{"formula": "NbWB2", "sg": "Amm2, #38", "xc": "r2SCAN, from the optical spectrum", "plasma frequency of the conduction electrons [eV]": 6.25}
{"formula": "Y3PdAg2", "sg": "P-3m1, #164", "xc": "LDA", "enthalpy of formation [eV per atom]": -0.53}